Q: What does r2SCAN give for AlZnCdCuTe4 [I-4]?
A: The calculated bandgap energy is 1.4 eV.

Q: What does r2SCAN give for AlPtLa2 [Amm2]?
A: The hyperbolic window width is 0.00 eV and the average interband ε₂ between 800 and 2500 nm is 39.